First-principles data

hybrid DFT (HSE06) gives ZnCdGe2P2As2 in C2 a cell volume of 361.6 Å³ and a number of formula units Z of 2.